Computed values

PBEsol predicts that K_Sr in Sr2TiRuO6 (Fm-3m) (1 in every 8 substituted) has a density of states within about 0.4 eV of the Fermi level of 0.308 states/eV per atom, a spin polarisation near the Fermi level of -23.53 %, a net spin moment of the cell of 8.25 μB and a largest spin moment on one atom of 1.157 μB.
PBEsol predicts that Y8AsP3Te4 (R-3m) has a density of states within about 0.4 eV of the Fermi level of 0.348 states/eV per atom.
AM05 gives VGa3 (I4/mmm) a density of states within about 0.4 eV of the Fermi level of 0.356 states/eV per atom.
MS-PBEl gives rock-salt TiC (Fm-3m) a density of states within about 0.4 eV of the Fermi level of 0.142 states/eV per atom.
r²SCAN+D3(BJ)-ATM predicts that Re_Au in NbAu2 (P6/mmm) (16.7% Re doping) has a density of states within about 0.4 eV of the Fermi level of 0.746 states/eV per atom.
optB88-vdW predicts that CaYPt2 (P4/mmm) has a density of states within about 0.4 eV of the Fermi level of 0.427 states/eV per atom.
PBEsol predicts that V_Hf^0 (next to 6 C) in Hf6ZrC3N4 (C2/m) (42-atom supercell) has a density of states within about 0.4 eV of the Fermi level of 0.279 states/eV per atom.
HISS predicts that HfTa5N6 (P-6m2) (lattice fixed to that of HfZr5N6) has a density of states within about 0.4 eV of the Fermi level of 0.192 states/eV per atom.
MGGAC gives Fe substituting for Cr (site 2 of 3) in Cr5B6 (Cmmm) (1 in 20) (remark: doubtful) a density of states within about 0.4 eV of the Fermi level of 0.520 states/eV per atom, a spin polarisation near the Fermi level of 9.39 %, a net spin moment of the cell of 11.8 μB and a largest spin moment on one atom of 2.363 μB.
HSE12 predicts that TaMo15 (Pm-3m) (biaxially strained by +1.5% in the (001) plane) has a density of states within about 0.4 eV of the Fermi level of 0.401 states/eV per atom and a mean in-plane stress, positive in tension of 8.510 GPa.
HSE06 gives Au7Bi (Fm-3m) a density of states within about 0.4 eV of the Fermi level of 0.272 states/eV per atom.
PBEsol gives Fe substituting for Cu in TiCuAl4 (I4/mmm) (1 in 4) a density of states within about 0.4 eV of the Fermi level of 0.838 states/eV per atom, a spin polarisation near the Fermi level of -3.80 %, a net spin moment of the cell of 0.738 μB and a largest spin moment on one atom of 0.759 μB.
HSE06 predicts that Cu_i^0 in LaCu4AsP2 (P4/nmm) (32-atom supercell) has a density of states within about 0.4 eV of the Fermi level of 0.098 states/eV per atom.
PBEsol predicts that Hf3ZrPd8 (Immm) has a density of states within about 0.4 eV of the Fermi level of 0.551 states/eV per atom, a highest zone-centre vibration of the computed cell of 195.3 cm⁻¹ and an energy of mixing from HfPd2 and ZrPd2 in the I4/mmm structure of -0.071 meV/atom.
PBEsol gives ZrCo6Si6 (P6/mmm) a density of states within about 0.4 eV of the Fermi level of 0.642 states/eV per atom.
PBEsol predicts that Cr_Mo in TiTa2Mo6 (P-31m) (1 in every 18 substituted) has a density of states within about 0.4 eV of the Fermi level of 0.687 states/eV per atom.
r²SCAN-L gives Ta2AlSn3 (Fmm2) a density of states within about 0.4 eV of the Fermi level of 0.523 states/eV per atom.
LDA predicts that Al substituting for Zn in RhPt2Zn4 (I4/mmm) (25% Al) has a density of states within about 0.4 eV of the Fermi level of 0.268 states/eV per atom.
PBEsol predicts that a neutral Al-on-Yb antisite in YbAl2Ge2 (P-3m1) (30-atom cell) has a density of states within about 0.4 eV of the Fermi level of 2.079 states/eV per atom.
PBEsol predicts that Ba2Pt2InSnGe4 (P4mm) ((2,2) superlattice) has a density of states within about 0.4 eV of the Fermi level of 0.353 states/eV per atom.
HSE06 predicts that Pd3Pt3Ag2 (C2/m) has a density of states within about 0.4 eV of the Fermi level of 0.672 states/eV per atom and a highest zone-centre vibration of the computed cell of 222.5 cm⁻¹.
HSE06 gives Ni_Ru (next to 3 Ir and 9 Ru) in Ru3Ir (P-6m2) (1 in every 27 substituted) a density of states within about 0.4 eV of the Fermi level of 0.630 states/eV per atom.
LDA gives V_Ru^0 (site 2 of 2) in Zr2Ru3PdSi3 (Amm2) (36-atom supercell) a density of states within about 0.4 eV of the Fermi level of 0.548 states/eV per atom.
PBEsol gives V3Cr2 (Fmmm) a density of states within about 0.4 eV of the Fermi level of 1.165 states/eV per atom.